Calculated properties

When L12 Ni3Ge (Pm-3m) is calculated with DFT-r2SCAN, the average linear thermal expansion coefficient at 100 K is 7.3 10⁻⁶/K, the average linear thermal expansion coefficient at 200 K is 11.2 10⁻⁶/K, the average linear thermal expansion coefficient at 300 K is 12.3 10⁻⁶/K, the average linear thermal expansion coefficient at 400 K is 12.7 10⁻⁶/K, the average linear thermal expansion coefficient at 500 K is 12.9 10⁻⁶/K and the average linear thermal expansion coefficient at 700 K is 13.2 10⁻⁶/K. We ran r²SCAN+rVV10 on Ba2ZnSbP (P21/m) and found that its elastic stiffness C46 is -2.4 GPa. When MgTaPt$_{6}$ (P4/mmm) is calculated with DFT-r2SCAN (remark: metallic, and in good metals electrons carry most of the heat), the B/G ratio is 2.29, the v$_{l}$ is 4.50 km s⁻¹, the shear wave velocity is 2.36 km s⁻¹, the average sound speed v$_{avg}$ is 2.64 km s⁻¹, the Debye temperature (Θ$_{D}$) is 317 K and the κ$_{L}$,min is 0.83 W/mK. When CdMn$_{3}$Ti$_{2}$O$_{8}$ (Imm2) (double counting: following, kelvin: 600) is calculated with PBEsol+DMFT at 600 K, paramagnetic, the maximum persistent local magnetic moment along one axis in the paramagnetic state (DMFT) is 4.83 μB and the max. local √⟨m_z²⟩ (DMFT) is 4.85 μB. We ran DFT-r2SCAN on MoSi (P213) and found that its formation enthalpy is -0.32 eV atom⁻¹. We ran r²SCAN+rVV10 with HSE06 band edges on Cu on Si's site in stannite Cu2CdSiTe4 (I-42m) and found that its unpaired-spin count for q = -1 is 2 and its unpaired-spin count for q = -2 is 1. We ran DFT-PBEsol on Ba3P2O2Se6 (P-3m1) and found that its VRH shear modulus G is 11.86 GPa, its Hill-averaged Young's modulus is 31.62 GPa, its elastic constant C$_{11}$ is 37.15 GPa, its elastic constant C$_{12}$ is 25.38 GPa and its elastic constant C$_{13}$ is 20.91 GPa. We ran r²SCAN on a learned potential's paths on migration of the selenium interstitial in ordered Cd$_{0.2}$Zn$_{0.8}$Se (I$\bar{4}$m2) (path: the easiest) and found that its barrier height for migration is 0.31 eV.